[r2SCAN with HSE06 band edges] BiAl2S4 (P4/nnc), S vacancy: number of unpaired electrons in the +2 charge state = 0.00, number of unpaired electrons in the 0 charge state = 0.00, number of unpaired electrons in the -1 charge state = 1
[r2SCAN+rVV10 with HSE06 band edges] C13H11ClCuN3 (Cmc21), point defect S_Cl (remark: further charges may be stable): number of unpaired electrons in the 0 charge state = 1, number of unpaired electrons in the -1 charge state = 0.00
[r2SCAN with HSE06 band edges] SbO5As (P212121), point defect V_Sb: number of unpaired electrons in the -3 charge state = 0.00